DFT results

At the r2SCAN meta-GGA level, MnP-type PtGe [Pnma] shows a width of the energy window where the principal components of Re ε differ in sign of 0.00 eV, a chroma in the L*a*b* color space of 4, a L* of 76, a color coordinate a* of -1, a b* of -4 and a lowest principal plasma energy of 4.27 eV.
At the r²SCAN+rVV10 level, monoclinic GeNbTe₆ [C2/m] shows a width of the energy window where the principal components of Re ε differ in sign of 0.00 eV, a chroma in the L*a*b* color space of 3, a L* of 73.7, a color coordinate a* of 0.00, a b* of 3 and a lowest principal plasma energy of 1.05 eV.
According to r2SCAN meta-GGA, Ba3Hg5 [P63/mcm] has a width of the energy window where the principal components of Re ε differ in sign of 0.00 eV, a chroma in the L*a*b* color space of 16, a L* of 82, a color coordinate a* of 0.00, a b* of 16 and a lowest principal plasma energy of 2.24 eV.
At the r2SCAN meta-GGA level, tetragonal CuNbGe [P4/nmm] shows a width of the energy window where the principal components of Re ε differ in sign of 0.00 eV, a chroma in the L*a*b* color space of 2, a L* of 76, a color coordinate a* of 2, a b* of -1 and a lowest principal plasma energy of 2.47 eV.